formula; space group; functional; E_form [eV/atom]
ordered Ge₀.₅Si₀.₅B₁₉As₁₉; P1; HSE06 hybrid DFT; -0.08
KTlOs₂O₈; C2/m; r2SCAN meta-GGA; -1.15
BaInSn₂Br₈; P2/m; r2SCAN+rVV10; -1.17
Hf2ZrNi4As4; Pm; r2SCAN meta-GGA; -0.81